Computed values

DFT-HSE06 gives Tl$_2$CsBS$_3$ (space group P2$_1$/m) a computed E$_g$^dir of 2.53 eV, a computed band gap in the presence of spin-orbit coupling of 2.29 eV and a computed min. direct gap (incl. SOC) of 2.31 eV.
DFT-r2SCAN predicts that Co3Zn5 (space group Fmmm) has a heat of formation of 0.00 eV/atom.
DFT-PBEsol predicts that monoclinic In2AlGaN3Sb (space group Cm) (in the In2AlGaN3As lattice) has an average DOS within approximately ±0.2 eV of the Fermi level of 0.200 states/eV per atom.
r2SCAN+rVV10 predicts that rhombohedral BaTiO$_3$(11$\bar{2}$0) with an IrO$_2$(100) overlayer (remark: this method failed a lab check: work of separation) has a work of separation of 1.96 J m-2.
DFT-r2SCAN predicts that Ti$_4$CN$_3$ (space group P2/c) has a σ$_{abs}$/V for a small spherical nanoparticle in water at λ = 400–700 nm of 28 μm²/μm³ and a σ$_{abs}$/V for a small spherical nanoparticle in water at λ = 700–1350 nm of 4.3 μm²/μm³.
DFT-r2SCAN gives the (112) surface of Sr2Mn3Bi2O2 (space group I4/mmm) (ending in half a plane of Mn over Sr) a work function φ of 3.15 eV.
DFT-r2SCAN predicts that Ta4ZnGeC2 (space group P-6m2) (on the lattice of V4ZnGeC2) has a phonon-limited basal-plane resistivity at 300 K of 28.82 uOhm cm, a phonon resistivity ρ$_{ph}$ parallel to c at T = 300 K of 48.92 uOhm cm, a total EPC strength λ of 0.642 and a 300 K electron mean free path of 4.098 nm.
DFT-HSE06 predicts that a Li monovacancy in Li$_2$Rb$_2$SiO$_4$ (space group P$\bar{1}$) (Wyckoff site 2i, x = 0.43, y = 0.19, z = 0.44) (remark: further charges may be stable) has an E(0/−) - E$_{VBM}$ of 0.86 eV and an E$_{CBM}$ - E(0/−) of 4.86 eV.